Calculated properties

When Mg₃Ag₅Sn [P6₃/mcm, no. 193] is calculated with DFT-r2SCAN, the average QTAIM charge of Mg is 1.57 e, the average QTAIM charge of Ag is -0.86 e and the average QTAIM charge of Sn is -0.39 e. We ran DFT-r2SCAN on gallium trifluoride [Im-3, no. 204] and found that its average QTAIM charge of Ga is 2.26 e and its average QTAIM charge of F is -0.75 e. When NaAg₂CeCl₆ [P2₁/c, no. 14] is calculated with r2SCAN+U, the average QTAIM charge of Na is 0.89 e, the average QTAIM charge of Ag is 0.63 e, the average QTAIM charge of Ce is 2.10 e and the average QTAIM charge of Cl is -0.71 e. We ran r2SCAN+rVV10 on Ba₂Te₂S₅ [P-1, no. 2] and found that its average QTAIM charge of Ba is 1.52 e, its average QTAIM charge of Te is 0.78 e and its average QTAIM charge of S is -0.92 e. We ran DFT-r2SCAN on LaMgPt [P2₁/m, no. 11] and found that its average QTAIM charge of La is 1.38 e, its average QTAIM charge of Mg is 1.40 e and its average QTAIM charge of Pt is -2.78 e. We ran DFT-r2SCAN on Cu₃MgCr₈Se₁₆ [R3m, no. 160] and found that its average QTAIM charge of Cu is 0.50 e, its average QTAIM charge of Mg is 1.64 e, its average QTAIM charge of Cr is 1.25 e and its average QTAIM charge of Se is -0.82 e. We ran r2SCAN+rVV10 on C₁₅H₁₂BrNO₂S [P-1, no. 2] and found that its average QTAIM charge of C is 0.19 e, its average QTAIM charge of H is 0.05 e, its average QTAIM charge of O is -1.18 e, its average QTAIM charge of N is -1.31 e, its average QTAIM charge of S is 0.25 e and its average QTAIM charge of Br is -0.10 e. When AgHf₄Te₈ [F-43m, no. 216] is calculated with r2SCAN+rVV10, the average QTAIM charge of Ag is 0.13 e, the average QTAIM charge of Hf is 1.81 e and the average QTAIM charge of Te is -0.92 e. We ran r2SCAN+U on Li4HfVO6 [C2] and found that its average QTAIM charge of Li is 0.90 e, its average QTAIM charge of Hf is 2.62 e, its average QTAIM charge of V is 2.18 e and its average QTAIM charge of O is -1.40 e. When ZrNbB₂ [Amm2, no. 38] is calculated with DFT-r2SCAN, the average QTAIM charge of Zr is 1.49 e, the average QTAIM charge of Nb is 0.84 e and the average QTAIM charge of B is -1.16 e. When Na₃CrCl₆ [P-31c, no. 163] is calculated with r2SCAN+U, the average QTAIM charge of Na is 0.89 e, the average QTAIM charge of Cr is 1.68 e and the average QTAIM charge of Cl is -0.72 e. We ran DFT-r2SCAN on ScNiPdAl [F-43m, no. 216] and found that its average QTAIM charge of Sc is 1.58 e, its average QTAIM charge of Ni is -1.06 e, its average QTAIM charge of Pd is -1.74 e and its average QTAIM charge of Al is 1.22 e.